Simulation summary

TaWSiC3 [P3m1] by PBEsol => lowest optical-branch frequency at the BZ center (negative for an imaginary mode) 71.27 cm⁻¹
TaGa₃ intermetallic [I4/mmm, #139] by r2SCAN => D(EF) with spin-orbit interaction 0.15 per eV per atom
Ca₃MgSe₄ (calcium magnesium selenide) [Pm3̄m, #221] by WC => mixing energy relative to MgSe and CaSe in the Fm3̄m structure 36.57 meV per atom
Sr₂CoRuO₆ (strontium cobalt ruthenium oxide) [C2/m, #12] by r²SCAN+U => bulk modulus B 163 GPa
Ca₂Pd₃O₈ (calcium palladium oxide) [R3̄m, #166], at T = 300 K by r2SCAN => median mean free path (MFP) of heat-conducting phonons 89 nm, median speed of heat-carrying phonons 3.3 km/s, median phonon lifetime (heat-carrying modes) 24 ps
YZrZn₂ intermetallic [P4/mmm, #123] by r2SCAN => volume 20.4 Å^3/atom
Rb₂Cd₅As₄ (rubidium cadmium arsenide) [Cmcm, #63] by r2SCAN => theoretical bandgap 0.15 eV
KAgYCl₆ (potassium silver yttrium chloride) [C2, #5] by r²SCAN+rVV10 => theoretical smallest valence-to-conduction band separation at the same k-point 0.75 eV
Ba4Mn2Ti2O11 [P42/mmc], transition: Néel by HSE06 fit to orders => MFA antiferromagnetic ordering temperature T_N by total-energy mapping with the HSE06 hybrid functional 169 K, Weiss temperature θ from exchange constants fitted to HSE06 spin-configuration energies 82 K, width of the magnon spectrum from mapping HSE06 energies of magnetic orders onto a spin model 38 meV, spin-wave velocity (HSE06, total-energy mapping) 3.6 km/s
Ca₂Au₁₅Sb₂ (calcium gold antimonide) [R3̄m, #166] by r2SCAN => σ_abs/V for a small spherical nanoparticle in water at λ = 400–700 nm 23 μm²/μm³, σ_abs/V for a small spherical nanoparticle in water at λ = 700–1350 nm 4.0 μm²/μm³
MoFeB₂ (molybdenum iron boride) [Pnma, #62] by r2SCAN => density of states within about 0.4 eV of the Fermi energy 0.506 states/eV per atom
La₂Pd₂O₇ (lanthanum palladium oxide) [Fd3̄m, #227], at T = 300 K by r2SCAN => frequency at which the normalised accumulated lattice thermal conductivity reaches 50% 62 cm⁻¹, frequency at which the normalised accumulated lattice thermal conductivity reaches 90% 197 cm⁻¹
glassy Ge₀.₄₂Te₀.₃₆Si₀.₂₂ by r²SCAN+rVV10 (remark: a learned potential made the glass) => ε∞ 16.5, static relative permittivity 22.2
CaZnGe (calcium zinc germanide) [P6̄m2, #187] by r2SCAN => N(EF) 0.27 per eV per atom
Na3Ga(PO4)2 [P-1] by r2SCAN => shear modulus of elasticity 29.1 GPa, Young's modulus E 73.8 GPa, Poisson's ratio σ 0.27, ρ_calc 3.22 g/cm3, B 52.0 GPa, universal anisotropy index (5G_V/GR + KV/KR − 6) 0.43
ZrCuSiAs-type LaMnAsO (1 0 0) surface, LaMnAsO-terminated, with LaMnAsO beneath by r2SCAN => occupied surface-state energy relative to the VBM 0.24 eV, direction-averaged surface stress (tensile positive) -0.1 N/m
SrCaMgP₂ (strontium calcium magnesium phosphide) [Cmc2₁, #36], hole transport by HSE06 + spin-orbit coupling => thermopower at 900 K for a doping level of 1e+18 cm⁻³ 623 uV/K, thermopower at 900 K for a doping level of 1e+19 cm⁻³ 426 uV/K, thermopower at 900 K for a doping level of 1e+20 cm⁻³ 240 uV/K, thermopower at 900 K for a doping level of 1e+21 cm⁻³ 111 uV/K
Ba₄La₂Ti₃Nb₂O₁₈ [R3̄m, #166] by r2SCAN (remark: has imaginary modes) => largest imaginary phonon frequency -109 cm⁻¹, maximum phonon wavenumber 838 cm⁻¹, ωLO,max at Γ 838 cm⁻¹
PdCu₂Au₃In₃ intermetallic [P6̄2m, #189] by r2SCAN => Pd 4d PDOS at EF (states/eV/Pd atom) 0.20, Cu 3d PDOS at EF (states/eV/Cu atom) 0.074, Au 5d PDOS at EF (states/eV/Au atom) 0.11, In 5s PDOS at EF (states/eV/In atom) 0.16, In 5p PDOS at EF (states/eV/In atom) 0.34
Hf₄MnCu intermetallic [P4/mmm, #123] by r2SCAN => unscreened free-carrier plasma energy ħω_p 3.46 eV, lowest principal unscreened plasma frequency 2.44 eV, energy of the lowest plasmon mode 16.31 eV, negative of the ratio of the real to the imaginary part of the permittivity at 633 nm 0.09, solar-weighted absorptance of an optically thick sample 42 %, daylight transmission at 10 nm thickness 26 %
Cu₂HgGeS₃Te (0 1 0) surface [Cm, #8], thickness t = 4.0 Å by r²SCAN+SOC (remark: doubtful: it includes the strain energy of another functional's geometry) => surface energy σ 0.42 J m-2
Sr₂AlSn₂ intermetallic [Ibam, #72], 119Sn Mössbauer spectroscopy by r2SCAN => Sn isomer shift relative to CaSnO₃ or SnO₂ 2.02 mm/s, QS(Sn) 0.29 mm/s, Vzz at the Sn nucleus -3.11 ×10²¹ V/m², Sn-site field-gradient asymmetry parameter 0.86
Cr23C6 [Fm-3m] by rVV10 => m_spin(Cr) 0.00 Bohr magnetons
C5H12N8O8 [I-4] by r²SCAN+rVV10 => elastic stiffness constant C11 38.7 GPa, elastic stiffness constant C12 12.3 GPa, elastic stiffness constant C13 14.2 GPa, elastic stiffness constant C33 25.6 GPa, elastic stiffness constant C44 9.5 GPa, elastic stiffness constant C66 21.2 GPa
ZrRhPtZn intermetallic [I4̄m2, #119] by r2SCAN => resistivity–mean free path product along the worst axis 44.9 ×10⁻¹⁶ Ω m²
Ho3GaO6 [Cmc21] by r2SCAN => electron effective mass along c 0.43 m_e, me*[100] 0.46 m_e, b-axis electron effective mass 0.47 m_e
BaCaAlF₇ (barium calcium aluminum fluoride) [P2/c, #13] by r2SCAN => Fröhlich α (electrons) 4.60, electron polaron binding energy 213 meV, electron polaron effective mass 1.7 m_e, hole–LO-phonon Fröhlich coupling αh 32.4, average longitudinal optical (LO) phonon energy 43 meV
langasite-type Ba₃Ga₃NbSi₂O₁₄, Ga_Si + Si_Ga antisite pair, charge: 0 by r2SCAN => close anti-site pair energy 0.83 eV
AgV₃O₈ (silver vanadium oxide) [C2/m, #12] by r2SCAN => b-axis electron effective mass 0.73 m_e, me*[100] 1.4 m_e
FrPu₂F₈ (francium plutonium fluoride) [C2/m, #12] by r²SCAN+U => ΔEf -3.88 eV/atom
Ti2TaBi [P4/mmm] by r2SCAN => Ti 3d PDOS at EF (states/eV/Ti atom) 1.03, Ta 5d PDOS at EF (states/eV/Ta atom) 0.50, Bi 6s PDOS at EF (states/eV/Bi atom) 0.035, Bi 6p PDOS at EF (states/eV/Bi atom) 0.11
glassy Te₀.₆₄Ga₀.₃Sn₀.₀₆ by r²SCAN with HSE06's shift (remark: a learned potential made the glass) => refractive index at 1550 nm 3.857